Calculated properties

PtGe₂ (space group #58) by r2SCAN meta-GGA → unit cell volume (Z = 2) 106.3 Å³
UScPo₃ (space group #63) by r2SCAN+rVV10 → unit-cell volume (Z = 4) 650.4 Å³
Ta5Mo2 (space group R-3m) by r2SCAN+D3(BJ)-ATM → unit cell volume (hexagonal axes) 359.4 Å³, number of atoms in the cell 21
Ir₃Si (space group #140) by r2SCAN meta-GGA → unit-cell volume 219.4 Å³, number of atoms in the cell 16, volume per atom 13.71 Å³
V₇W (space group #166) by r2SCAN meta-GGA → conventional cell volume (hexagonal axes) 657.1 Å³, number of formula units Z 6
Hf₁₂O₂₃ (space group #1) by r2SCAN meta-GGA → volume of the unit cell 413.7 Å³, number of atoms in the cell 35
ScGaN2 (space group R-3m) by MACE-MPA-0 (machine-learned potential) → cell volume (hexagonal axes, 12 atoms) 126.5 Å³
Ti₄V₂O₉ (space group #165) by HSE06 hybrid DFT → volume of the conventional unit cell 309.6 Å³, number of atoms in the cell 30
Ti2Ir (space group I4/mmm) by GGA-PBEsol → conventional cell volume (Z = 2) 89.41 Å³
VWRhAg (space group #47) by HSE06 hybrid DFT → unit cell volume 58.20 Å³, number of atoms in the cell 4, volume per atom 14.55 Å³
Ga₅AlP₆ (space group #8) by GGA-PBE → unit cell volume (24 atoms) 511.1 Å³
LiFeP₂O₇ (space group #4) by GGA-PBE (remark: not the ground state) → unit cell volume 270.5 Å³, number of formula units Z 2, volume per atom 12.30 Å³
Pb4CdTe5 (space group I4/mmm) by GFN1-xTB (tight binding) → unit cell volume 600.8 Å³, number of atoms in the cell 20
Rb₆O₂ClBr (space group #65) by r2SCAN meta-GGA → unit cell volume 639.9 Å³, number of formula units Z 2
BaPbTi₂O₆ (space group #99) by GGA-PBE → conventional cell volume 142.8 Å³, number of atoms in the cell 10
Hf₂SiGeO₈ (space group #2) by MACE-MPA-0+D3(BJ) (machine-learned potential) → unit cell volume (12 atoms) 124.8 Å³
TiTaCoAl₃ (space group #38) by GGA-PBEsol → cell volume V (Z = 2) 175.4 Å³, volume per atom 14.62 Å³
AuCuAl₄ (space group #67) by PET-OMat-S (machine-learned potential) → cell volume V (Z = 4) 394.2 Å³
ordered Bi₂Se₀.₅S₀.₅ (space group #164) by optB88-vdW → unit cell volume (12 atoms) 374.6 Å³
NiThN₂ (space group #140) by r2SCAN meta-GGA → unit cell volume (Z = 4) 204.8 Å³
Co₄Pb₂O₉F₂ (space group #12) by PBE+U → volume of the unit cell (Z = 2) 398.5 Å³
Sc₂Rh₄GaSn (space group #166) by r2SCAN meta-GGA → unit-cell volume (hexagonal axes, 24 atoms) 374.9 Å³
HfTiSnS₆ (space group #8) by r2SCAN+D3(BJ) → unit cell volume (18 atoms) 389.2 Å³, volume per atom 21.62 Å³
Li₂AgScBi₂ (space group #8) by GGA-PBEsol → conventional cell volume (12 atoms) 253.6 Å³, volume per atom 21.14 Å³
K₂TlInO₄ (space group #10) by MACE-MPA-0+D3(BJ) (machine-learned potential) → cell volume V 122.2 Å³, number of atoms in the cell 8
Zr₃Mn₃Co₃SiGe₂ (space group #44) by r2SCAN meta-GGA → conventional cell volume 320.0 Å³, number of formula units Z 2
rhombohedral Bi (space group R-3m) by GGA-PBE → unit-cell volume (hexagonal axes, 6 atoms) 221.1 Å³
NdNiGa (space group #62) by GGA-PBE → volume of the unit cell 231.4 Å³, number of atoms in the cell 12, volume per atom 19.28 Å³
Ba2In2O5 (space group C2/m) by r2SCAN meta-GGA → unit cell volume (18 atoms) 309.1 Å³, volume per atom 17.17 Å³
CsPbBiI₆ (space group #149) by PET-MAD-S 1.6 (machine-learned potential) → unit cell volume 487.5 Å³, number of atoms in the cell 9, volume per atom 54.17 Å³
BiInSe₂Te (space group #160) by DFT-LDA → volume of the conventional unit cell (hexagonal axes) 415.5 Å³, number of formula units Z 3
Pt₅Co₂SiGe₃ (space group #156) by GGA-PBEsol → cell volume 162.9 Å³, number of atoms in the cell 11, volume per atom 14.81 Å³